{"compound": "CdCr2NdO8", "space_group": "I-4m2, no. 119", "method": "r2SCAN+U", "unit cell volume (24 atoms) [Å³]": 333.6}